Computed values

PBEsol+DMFT at 600 K with a fixed double counting run on HfTi4MnSb2 [I4/mcm, no. 140], double counting: fixed, kelvin: 600 finished: spectral weight on magnetic ions normalised to the total at the poorer edge of the DMFT energy gap, assigned 0 if there is no gap or a broad band sets it = 0.0 %
r2SCAN run on InTiNbN4 [Cmc21] finished: ε∞ = 13.68, lowest optical phonon frequency at Γ = -152 1/cm, maximum zone-center phonon frequency with LO-TO splitting = 753 1/cm
optB88-vdW run on YRu2Si2 [I4/mmm] finished: density of states N(E) averaged over approximately EF ± 0.2 eV = 0.501 states/eV per atom
PBEsol run on CsK2Bi [Fm-3m, no. 225], same cell size and shape as CsK2Sb finished: calculated Eg = 0.6 eV